Computed values

monoclinic K$_2$MgBr$_6$ (space group C2/m) was studied in r²SCAN+rVV10, where its principal component of the electric field gradient at the potassium site equals 1.85 ×10²¹ V/m², its electric field gradient asymmetry η at the potassium nucleus equals 0.81, its K quadrupolar coupling constant C$_Q$ (absolute value) equals 2.69 MHz, its highest-frequency K NQR line equals 1.48 MHz, its principal component of the electric field gradient at the magnesium site equals -2.45 ×10²¹ V/m² and its electric field gradient asymmetry η at the magnesium nucleus equals 0.54.